{"formula": "LuRhF7", "sg": "P21", "xc": "DFT (r2SCAN)", "electron mass (along b) [m_e]": 18, "electron mass (at 20° from a) [m_e]": 20, "electron mass (at 7° from [101]) [m_e]": 28}
{"formula": "K2SiO3", "sg": "P21/c", "xc": "DFT (r2SCAN)", "electron mass (along b) [m_e]": 0.50, "electron mass (at 25° from [101]) [m_e]": 0.51, "electron mass (at 23° from [10−1]) [m_e]": 0.54}
{"formula": "K2Au2UTe4", "sg": "C2/m", "xc": "r²SCAN+rVV10", "electron mass (along b) [m_e]": 2.6, "electron mass (along a) [m_e]": 13}
{"formula": "BaMg2P2", "sg": "I4/mmm", "xc": "DFT (r2SCAN)", "electron mass (in the ab plane) [m_e]": 0.38, "electron mass (along c) [m_e]": 0.32}